Crystal & Method & Remark & Result \\
\hline
Li(100)/HoMg(100), coincidence cell 4 & r²SCAN+rVV10 & - & work of separation 1.31 J m-2; closest atomic contact across the interface 3.14 Å; contact potential difference 0.0431 eV \\
P213 FeSi(110) on P21/c As2Se3(010) & r²SCAN+rVV10 & - & work of separation 1.13 J m-2; closest atomic contact across the interface 2.29 Å; interface dipole 0.468 eV \\
V2AlC(10-10)/tetragonal GeO2(110), coincidence cell 2 & r²SCAN+rVV10 & this method failed a lab check: work of separation & work of separation 1.67 J m-2 \\
CoAl(110) on Ta2O5(100) (B-type pentoxide structure) & r²SCAN+rVV10 & this method failed its lab check & work of separation 1.24 J m-2; interfacial work of adhesion (bounded above by 2γ of the metal) 1.24 J m-2; Young's contact angle 122 deg \\
RuAl(110)/CuPN2(110) & r²SCAN+rVV10 & this method failed a lab check: work of separation & work of separation 2.81 J m-2 \\
I4/m Ba2CaWO6(112) on P21/m TiS3(001) & r²SCAN+rVV10 & - & work of separation 0.52 J m-2; closest atomic contact across the interface 1.64 Å; interface dipole -1.70 eV \\
TiSi(210)/PbSe(100) & r²SCAN+rVV10 & this method failed a lab check: work of separation & work of separation 0.93 J m-2 \\
ZnGa2O4(111)/BaZnO2(0001) & r²SCAN+rVV10 & - & work of separation 2.65 J m-2; closest atomic contact across the interface 1.78 Å; interface dipole -0.12 eV \\